1. Zr2CN (Pmma): DFT (PBEsol) unit cell volume 97.95 Å³, number of formula units Z 2, volume per atom 12.24 Å³
2. CsTaN2 (I-42d): DFT (r2SCAN) conventional cell volume (16 atoms) 341.0 Å³
3. CdZnHf2O6 (R3): DFT (r2SCAN) unit cell volume (hexagonal axes) 368.9 Å³, number of formula units Z 3
4. MgMnPt2 (Cmmm): BEEF-vdW volume of the unit cell 126.6 Å³, number of atoms in the cell 8, volume per atom 15.82 Å³
5. Ba4Rh6O19 (I23): DFT (r2SCAN) unit cell volume (58 atoms) 819.0 Å³
6. ThVN3 (R3c): DFT (r2SCAN) volume of the conventional unit cell (hexagonal axes, 30 atoms) 357.0 Å³
7. Sc2AlIn3N6 (P31m): DFT (PBEsol) unit cell volume 169.4 Å³, number of atoms in the cell 12
8. CsF·2H2O (Pmc21): r2SCAN+rVV10 volume of the conventional unit cell (Z = 2) 215.8 Å³